DFT results

crystal  symmetry  system  functional  remark  result  expt.
CrSb2F12  P-1  -  r2SCAN+U+rVV10  -  hole mass within layers 16 m_e; hole density of states mass 15 m_e; effective density of valence states at 300 K 1.5e+21 per cm³; distance to the next valence band of its spin 1.04 eV  -
2H-SiC  P63mc  -  r2SCAN+rVV10  -  density 3.23 g/cm³; energy above competing phases -319 meV/atom; cohesive energy 6.58 eV/atom  density 3.2 g/cm³ (2H wurtzite, single crystal, X-ray density, X-ray diffraction); SiC (phase not stated): cohesive energy 295 kcal/mol (four-coordinate structure)
C<sub>10</sub>H<sub>10</sub>Cl<sub>4</sub>MnN<sub>2</sub>  C2/c  -  r2SCAN+rVV10  -  mean phonon frequency (N) 799 cm-1; mean phonon frequency (H) 1684 cm-1; mean phonon frequency (Mn) 142 cm-1; mean phonon frequency (C) 870 cm-1; mean phonon frequency (Cl) 144 cm-1  -
La2Al4O9  Pbam  -  r2SCAN  -  electron mass (along c) 3.3 m_e; electron mass (along b) 4.7 m_e; electron mass (along a) 8.2 m_e  -
RhPd<sub>5</sub>Al<sub>6</sub>  Cmmm  -  r2SCAN  -  unscreened plasma energy of free electrons 6.82 eV; least unscreened plasma energy over polarisations 6.65 eV; lowest plasmon 18.95 eV; plasmonic quality −ε1/ε2 at 633 nm 2.3; sunlight absorbed by an opaque piece 28 %; daylight through a 10 nm film 67 %  -
LiGaS<sub>2</sub> (lithium thiogallate)  I-42d  -  PBEsol  -  density 2.967 g/cm³; lattice constant c 10.22 Å; mean distance from the Li site to its 4 nearest neighbours 2.409 Å  LiGaS2 (Pna21): density 2.94 g/cm³ (calculated X-ray density)
chalcopyrite magnesium silicon arsenide  -  (101) face, top layer half a layer of As, then Mg  r2SCAN  -  surface energy 0.93 J/m2  -
Sr<sub>2</sub>IrBiO<sub>6</sub>  P-1  -  r2SCAN  not the ground state; doubtful  density of states within about 0.2 eV of the Fermi level 0.315 states/eV per atom; spin polarisation near the Fermi level -97.49 %; largest spin moment on one atom 0.976 μB  -